DFT results

According to r2SCAN meta-GGA, SrCaIrGaO6 [Cm] (+2% uniaxial strain parallel to [001]) has a maximum atom-resolved spin moment of 1.104 μ_B, an energy relative to the unstrained structure of 3.067 meV per atom and a σ_uniaxial (tensile > 0) of 4.434 GPa.
According to HSE06 hybrid DFT, Y on La's site next to Y on La's site in hexagonal La2O3 [P-3m1] has a (+1/0) CTL above the VBM of 0.58 eV, a (+1/0) CTL below the CBM of 4.72 eV, a (0/-1) CTL above the VBM of 5.17 eV and a (0/-1) CTL below the CBM of 0.14 eV.
According to SevenNet-l3i5 (machine-learned potential), SiGe3C [Imm2] has an atomic volume of 17.9 Å^3/atom.
At the r2SCAN meta-GGA level, TiTa2Ge6(001) [C222] (20.2 Å slab) shows a theoretical electronic band gap of 0.00 eV.
According to PET-MAD-S 1.6 (machine-learned potential), Cu4TiPbS4Se2 [Cm] has a lowest Γ-point phonon frequency excluding acoustic modes (imaginary reported as negative) of 47.94 cm^-1.
According to r2SCAN+rVV10, Mg3Se2S(010) [Cc] (top layer Mg2SeS, then Mg2Se2) has an outward relaxation of surface Se atoms relative to the slab center of 0.17 Å, an outward relaxation of surface Mg atoms relative to the slab center of -0.37 Å and an outward relaxation of surface S atoms relative to the slab center of 0.05 Å.
At the r2SCAN+rVV10 level, Ca5MnSe6 [C2/m] shows a theoretical electronic band gap of 2.27 eV.
At the r2SCAN meta-GGA level, Tl5PbSi3 [P21/m] shows an E_f of 0.03 eV/atom.